1. BiI3 on GeSe: HSE06 with r²SCAN's spin-orbit shift computed bandgap of GeSe 1.82 eV, computed bandgap of BiI$_3$ 2.16 eV
2. BN/ZrNBr heterobilayer: HSE06 with r²SCAN's spin-orbit shift computed bandgap of ZrNBr 2.58 eV, computed bandgap of BN 5.65 eV
3. In2Se3-tet/SnSe$_2$ heterobilayer: HSE06 with r²SCAN's spin-orbit shift (remark: unreliable, as it has next to no gap) computed bandgap of SnSe$_2$ 1.452 eV, computed bandgap of In$_2$Se$_3$-tet 1.504 eV
4. In2Se3-tet/HfSSe heterobilayer: HSE06 with r²SCAN's spin-orbit shift computed bandgap of HfSSe 1.41 eV, computed bandgap of In$_2$Se$_3$-tet 1.50 eV
5. PtTeSe/WSi$_2$N$_4$ heterobilayer: HSE06 with r²SCAN's spin-orbit shift computed bandgap of WSi$_2$N$_4$ 2.730 eV, computed bandgap of PtTeSe 1.131 eV
6. phosphorene/BiTeBr heterobilayer: HSE06 with r²SCAN's spin-orbit shift (remark: unreliable, as it has next to no gap) computed bandgap of BiTeBr 1.41 eV, computed bandgap of phosphorene 1.55 eV
7. Mo$_{0.5}$W$_{0.5}$S$_2$/PtTe$_2$ heterobilayer: HSE06 with r²SCAN's spin-orbit shift computed bandgap of PtTe$_2$ 0.646 eV, computed bandgap of Mo$_{0.5}$W$_{0.5}$S$_2$ 2.05 eV
8. SnSe$_2$/WSeTe heterobilayer: HSE06 with r²SCAN's spin-orbit shift (remark: unreliable, as it has next to no gap) computed bandgap of WSeTe 1.49 eV, computed bandgap of SnSe$_2$ 1.45 eV